With r²SCAN, we obtain for tetragonal Sc3HfZn2 (P4/mmm) a colour CIELAB (L*) of 74, a colour CIELAB (a*) of 0.00, a colour CIELAB (b*) of 2 and a colour CIELAB (C*) of 2.

With r²SCAN, we obtain for hexagonal LaCoNi (P-6m2) a colour CIELAB (L*) of 81, a colour CIELAB (a*) of -1, a colour CIELAB (b*) of 1 and a colour CIELAB (C*) of 1.